DFT (r2SCAN) gives ScPdGa (space group P63/mmc) an energy above hull of 7 meV/atom, a cohesive energy of 4.54 eV/atom, a states at Fermi level of 0.40 per eV per atom, an unenhanced Sommerfeld coefficient of 2.82 mJ/(mol K²) and a density of 7.16 g/cm³. DFT (r2SCAN) predicts that VWSi₄ (space group C2/m, #12) has an energy above hull of 27 meV/atom, a cohesive energy of 5.58 eV/atom, a states at Fermi level of 0.31 per eV per atom, an unenhanced Sommerfeld coefficient of 4.38 mJ/(mol K²), a density of 7.39 g/cm³ and a formation energy with spin-orbit coupling of -0.351 eV/atom. DFT (r2SCAN) predicts that Pt6AgIn8 (space group R-3) has an energy above hull of 26 meV/atom, a cohesive energy of 4.29 eV/atom, a states at Fermi level of 0.30 per eV per atom, an unenhanced Sommerfeld coefficient of 10.5 mJ/(mol K²), a density of 12.17 g/cm³ and a formation energy with spin-orbit coupling of -0.520 eV/atom. DFT (r2SCAN) predicts that SrRh₆SiP₃ (space group P6̄m2, #187) has an energy above hull of 38 meV/atom, a cohesive energy of 5.39 eV/atom, a states at Fermi level of 0.44 per eV per atom, an unenhanced Sommerfeld coefficient of 11.4 mJ/(mol K²) and a density of 8.62 g/cm³. DFT (r2SCAN) predicts that Y₄UAs₅ (space group I4/m, #87) has an energy above hull of 6 meV/atom, a cohesive energy of 5.32 eV/atom, a states at Fermi level of 0.28 per eV per atom, an unenhanced Sommerfeld coefficient of 6.6 mJ/(mol K²), a density of 6.47 g/cm³ and a formation energy with spin-orbit coupling of -1.686 eV/atom. DFT (r2SCAN) gives Co3RhSb4 (space group P2/m) an energy above hull of 106 meV/atom, a cohesive energy of 3.86 eV/atom, a states at Fermi level of 0.49 per eV per atom, an unenhanced Sommerfeld coefficient of 9.28 mJ/(mol K²), a density of 9.14 g/cm³ and a formation energy with spin-orbit coupling of -0.133 eV/atom. DFT (r2SCAN) predicts that MoPt₃ (space group P4/mmm, #123) has an energy above hull of 44 meV/atom, a cohesive energy of 5.94 eV/atom, a states at Fermi level of 0.73 per eV per atom, an unenhanced Sommerfeld coefficient of 6.88 mJ/(mol K²), a density of 18.59 g/cm³ and a formation energy with spin-orbit coupling of -0.260 eV/atom. DFT (r2SCAN) predicts that Y₂PdGa₇ (space group P4mm, #99) has an energy above hull of 43 meV/atom, a cohesive energy of 3.80 eV/atom, a states at Fermi level of 0.22 per eV per atom, an unenhanced Sommerfeld coefficient of 5.2 mJ/(mol K²) and a density of 6.82 g/cm³. r2SCAN+rVV10 predicts that ordered In₃.₅Ga₀.₅Bi (space group C2/c, #15) has an energy above hull of 44 meV/atom, a cohesive energy of 2.64 eV/atom, a states at Fermi level of 0.40 per eV per atom, an unenhanced Sommerfeld coefficient of 4.75 mJ/(mol K²), a density of 7.89 g/cm³ and a formation energy with spin-orbit coupling of 0.027 eV/atom. DFT (r2SCAN) gives Ca₄Y₃ScSe₈ (space group R3̄m, #166) an energy above hull of 30 meV/atom, a cohesive energy of 4.93 eV/atom, a states at Fermi level of 0.43 per eV per atom, an unenhanced Sommerfeld coefficient of 16.2 mJ/(mol K²) and a density of 4.71 g/cm³. DFT (r2SCAN) predicts that Y2Ru2Al (space group Cmce) has an energy above hull of 18 meV/atom, a cohesive energy of 5.37 eV/atom, a states at Fermi level of 0.64 per eV per atom, an unenhanced Sommerfeld coefficient of 7.55 mJ/(mol K²) and a density of 6.76 g/cm³. DFT (r2SCAN) gives CaY₂ (space group I4/mmm, #139) an energy above hull of 96 meV/atom, a cohesive energy of 3.35 eV/atom, a states at Fermi level of 0.97 per eV per atom, an unenhanced Sommerfeld coefficient of 6.87 mJ/(mol K²) and a density of 3.33 g/cm³. DFT (r2SCAN) gives Y₂Ir₂Zn (space group Immm, #71) an energy above hull of 0.0 meV/atom, a cohesive energy of 5.63 eV/atom, a states at Fermi level of 0.47 per eV per atom, an unenhanced Sommerfeld coefficient of 5.55 mJ/(mol K²), a density of 10.46 g/cm³ and a formation energy with spin-orbit coupling of -0.832 eV/atom. DFT (r2SCAN) predicts that Pr₆Fe₁₃Sb (space group I4/mcm, #140) has an energy above hull of 27 meV/atom, a states at Fermi level of 0.70 per eV per atom, an unenhanced Sommerfeld coefficient of 33.0 mJ/(mol K²), a density of 7.13 g/cm³ and a net moment without 4f moments of 0.00 μB per formula unit. DFT (r2SCAN) gives Sr₂Rh₃Ga (space group R3̄m, #166) an energy above hull of 3 meV/atom, a cohesive energy of 4.28 eV/atom, a states at Fermi level of 0.40 per eV per atom, an unenhanced Sommerfeld coefficient of 5.70 mJ/(mol K²) and a density of 8.01 g/cm³. DFT (r2SCAN) predicts that Zr₄Co₂Ga₅ (space group P2/m, #10) has an energy above hull of 109 meV/atom, a cohesive energy of 4.72 eV/atom, a states at Fermi level of 0.45 per eV per atom, an unenhanced Sommerfeld coefficient of 11.6 mJ/(mol K²) and a density of 7.27 g/cm³.